{"formula": "GeCSi2O8", "sg": "C2", "xc": "MACE-MPA-0 (machine-learned potential)", "volume of the unit cell (24 atoms) [Å³]": 300.2}
{"formula": "OsIrZn2", "sg": "P63/mmc", "xc": "DFT (r2SCAN)", "volume of the unit cell (Z = 2) [Å³]": 111.1}